Calculated properties

r²SCAN predicts that Chevrel-phase SmMo$_6$S$_8$ has an Im ε$_{inter}$ at ħω = 0.5 eV of 7.1, an Im ε$_{inter}$ at ħω = 0.75 eV of 3.0, an Im ε$_{inter}$ at ħω = 1 eV of 2.3, an Im ε$_{inter}$ at ħω = 1.25 eV of 1.6, an Im ε$_{inter}$ at ħω = 1.5 eV of 5.3 and an Im ε$_{inter}$ at ħω = 2 eV of 14.

r²SCAN+rVV10 gives Ca$_2$IrSi [R3m] an Im ε$_{inter}$ at ħω = 3 eV of 5.3 and an Im ε$_{inter}$ at ħω = 5 eV of 3.2.

r²SCAN predicts that Au2ZnSb [R-3m] has an Im ε$_{inter}$ at ħω = 3 eV of 6.6 and an Im ε$_{inter}$ at ħω = 5 eV of 4.8.

r²SCAN predicts that SrMg$_9$Ag$_3$ [C2/m] has an Im ε$_{inter}$ at ħω = 3 eV of 5.7 and an Im ε$_{inter}$ at ħω = 5 eV of 1.6.

r²SCAN gives La2NiAg [P4/mmm] an Im ε$_{inter}$ at ħω = 0.5 eV of 35, an Im ε$_{inter}$ at ħω = 0.75 eV of 18, an Im ε$_{inter}$ at ħω = 1 eV of 17, an Im ε$_{inter}$ at ħω = 1.25 eV of 14, an Im ε$_{inter}$ at ħω = 1.5 eV of 18 and an Im ε$_{inter}$ at ħω = 2 eV of 17.

r²SCAN gives Ta$_3$CSb [Cmcm] an Im ε$_{inter}$ at ħω = 3 eV of 16 and an Im ε$_{inter}$ at ħω = 5 eV of 12.

r²SCAN gives YCu$_2$GaAl [Imm2] an Im ε$_{inter}$ at ħω = 0.5 eV of 48, an Im ε$_{inter}$ at ħω = 0.75 eV of 39, an Im ε$_{inter}$ at ħω = 1 eV of 30, an Im ε$_{inter}$ at ħω = 1.25 eV of 22, an Im ε$_{inter}$ at ħω = 1.5 eV of 16 and an Im ε$_{inter}$ at ħω = 2 eV of 7.7.

r²SCAN gives Y2Ag2Ge3 [Cmcm] an Im ε$_{inter}$ at ħω = 3 eV of 17 and an Im ε$_{inter}$ at ħω = 5 eV of 8.0.

r²SCAN gives Zr$_3$CP [Cmcm] an Im ε$_{inter}$ at ħω = 3 eV of 12 and an Im ε$_{inter}$ at ħω = 5 eV of 8.9.

r²SCAN predicts that titanium monosulfide [I4$_1$md] has an Im ε$_{inter}$ at ħω = 0.5 eV of 17, an Im ε$_{inter}$ at ħω = 0.75 eV of 34, an Im ε$_{inter}$ at ħω = 1 eV of 44, an Im ε$_{inter}$ at ħω = 1.25 eV of 29, an Im ε$_{inter}$ at ħω = 1.5 eV of 22 and an Im ε$_{inter}$ at ħω = 2 eV of 16.

r²SCAN gives ScNi$_5$In$_7$ [Imm2] an Im ε$_{inter}$ at ħω = 3 eV of 16 and an Im ε$_{inter}$ at ħω = 5 eV of 10.

r²SCAN predicts that ordered LaIn$_{0.5}$Ga$_2$Al$_{1.5}$ [P$\bar{4}$m2] has an Im ε$_{inter}$ at ħω = 0.5 eV of 85, an Im ε$_{inter}$ at ħω = 0.75 eV of 68, an Im ε$_{inter}$ at ħω = 1 eV of 46, an Im ε$_{inter}$ at ħω = 1.25 eV of 39, an Im ε$_{inter}$ at ħω = 1.5 eV of 37 and an Im ε$_{inter}$ at ħω = 2 eV of 28.

r²SCAN predicts that La$_2$NiPt$_3$Ga$_4$ [P$\bar{4}$m2] has an Im ε$_{inter}$ at ħω = 3 eV of 8.5 and an Im ε$_{inter}$ at ħω = 5 eV of 7.4.

r²SCAN gives Pd$_6$SnSb$_2$ [P$\bar{6}$2m] an Im ε$_{inter}$ at ħω = 0.5 eV of 67, an Im ε$_{inter}$ at ħω = 0.75 eV of 52, an Im ε$_{inter}$ at ħω = 1 eV of 30, an Im ε$_{inter}$ at ħω = 1.25 eV of 26, an Im ε$_{inter}$ at ħω = 1.5 eV of 21 and an Im ε$_{inter}$ at ħω = 2 eV of 17.

r²SCAN gives LaY$_2$Ir$_9$ [R$\bar{3}$m] an Im ε$_{inter}$ at ħω = 3 eV of 18 and an Im ε$_{inter}$ at ħω = 5 eV of 8.0.

r²SCAN gives Ti3CuC [Cmcm] an Im ε$_{inter}$ at ħω = 0.5 eV of 59, an Im ε$_{inter}$ at ħω = 0.75 eV of 43, an Im ε$_{inter}$ at ħω = 1 eV of 40, an Im ε$_{inter}$ at ħω = 1.25 eV of 35, an Im ε$_{inter}$ at ħω = 1.5 eV of 26 and an Im ε$_{inter}$ at ħω = 2 eV of 13.

r²SCAN+rVV10 gives La2MgCBi [P4/mmm] an Im ε$_{inter}$ at ħω = 3 eV of 12 and an Im ε$_{inter}$ at ħω = 5 eV of 9.1.

r²SCAN+rVV10 predicts that SrMgN [Cmcm] has an Im ε$_{inter}$ at ħω = 3 eV of 2.9 and an Im ε$_{inter}$ at ħω = 5 eV of 3.7.

r²SCAN gives Sr2RhTiO6 [Fm-3m] an Im ε$_{inter}$ at ħω = 3 eV of 5.5 and an Im ε$_{inter}$ at ħω = 5 eV of 7.4.

r²SCAN predicts that In$_{12}$Sn$_3$Sb [P4/mmm] has an Im ε$_{inter}$ at ħω = 0.5 eV of 152, an Im ε$_{inter}$ at ħω = 0.75 eV of 81, an Im ε$_{inter}$ at ħω = 1 eV of 59, an Im ε$_{inter}$ at ħω = 1.25 eV of 44, an Im ε$_{inter}$ at ħω = 1.5 eV of 34 and an Im ε$_{inter}$ at ħω = 2 eV of 23.

r²SCAN predicts that Sr$_2$RhAg$_2$ [C2/m] has an Im ε$_{inter}$ at ħω = 0.5 eV of 41, an Im ε$_{inter}$ at ħω = 0.75 eV of 31, an Im ε$_{inter}$ at ħω = 1 eV of 24, an Im ε$_{inter}$ at ħω = 1.25 eV of 17, an Im ε$_{inter}$ at ħω = 1.5 eV of 16 and an Im ε$_{inter}$ at ħω = 2 eV of 13.

r²SCAN gives Y$_2$PtAu$_3$ [Pmm2] an Im ε$_{inter}$ at ħω = 3 eV of 10 and an Im ε$_{inter}$ at ħω = 5 eV of 7.2.

r²SCAN gives Ba$_3$Pd$_7$Pt$_2$ [R$\bar{3}$m] an Im ε$_{inter}$ at ħω = 0.5 eV of 34, an Im ε$_{inter}$ at ħω = 0.75 eV of 27, an Im ε$_{inter}$ at ħω = 1 eV of 37, an Im ε$_{inter}$ at ħω = 1.25 eV of 27, an Im ε$_{inter}$ at ħω = 1.5 eV of 28 and an Im ε$_{inter}$ at ħω = 2 eV of 21.

r²SCAN predicts that BaLa2MgCo [P4/mmm] has an Im ε$_{inter}$ at ħω = 0.5 eV of 47, an Im ε$_{inter}$ at ħω = 0.75 eV of 41, an Im ε$_{inter}$ at ħω = 1 eV of 31, an Im ε$_{inter}$ at ħω = 1.25 eV of 35, an Im ε$_{inter}$ at ħω = 1.5 eV of 28 and an Im ε$_{inter}$ at ħω = 2 eV of 15.

r²SCAN+rVV10 gives Bi$_9$I$_2$ [P2$_1$/m] an Im ε$_{inter}$ at ħω = 3 eV of 21 and an Im ε$_{inter}$ at ħω = 5 eV of 4.2.

r²SCAN predicts that B8 beryllium telluride has an Im ε$_{inter}$ at ħω = 0.5 eV of 2.3, an Im ε$_{inter}$ at ħω = 0.75 eV of 1.5, an Im ε$_{inter}$ at ħω = 1 eV of 0.76, an Im ε$_{inter}$ at ħω = 1.25 eV of 0.55, an Im ε$_{inter}$ at ħω = 1.5 eV of 0.34 and an Im ε$_{inter}$ at ħω = 2 eV of 11.

r²SCAN predicts that HfPd$_3$Zn$_2$ [P$\bar{3}$m1] has an Im ε$_{inter}$ at ħω = 3 eV of 9.6 and an Im ε$_{inter}$ at ħω = 5 eV of 8.1.

r²SCAN gives LaV$_2$Al$_{20}$ [Fd$\bar{3}$m] an Im ε$_{inter}$ at ħω = 3 eV of 19 and an Im ε$_{inter}$ at ħω = 5 eV of 8.4.

r²SCAN gives Ti8Mo2Ir [C2/m] an Im ε$_{inter}$ at ħω = 0.5 eV of 92, an Im ε$_{inter}$ at ħω = 0.75 eV of 57, an Im ε$_{inter}$ at ħω = 1 eV of 40, an Im ε$_{inter}$ at ħω = 1.25 eV of 34, an Im ε$_{inter}$ at ħω = 1.5 eV of 33 and an Im ε$_{inter}$ at ħω = 2 eV of 24.

r²SCAN gives Rh$_2$CrSb [I4/mmm] an Im ε$_{inter}$ at ħω = 3 eV of 16 and an Im ε$_{inter}$ at ħω = 5 eV of 8.7.

r²SCAN predicts that Pt3Cu2Au [Fddd] has an Im ε$_{inter}$ at ħω = 0.5 eV of 103, an Im ε$_{inter}$ at ħω = 0.75 eV of 83, an Im ε$_{inter}$ at ħω = 1 eV of 66, an Im ε$_{inter}$ at ħω = 1.25 eV of 58, an Im ε$_{inter}$ at ħω = 1.5 eV of 37 and an Im ε$_{inter}$ at ħω = 2 eV of 21.

r²SCAN+rVV10 predicts that Y4InAsTe2 [P2/m] has an Im ε$_{inter}$ at ħω = 3 eV of 8.9 and an Im ε$_{inter}$ at ħω = 5 eV of 8.4.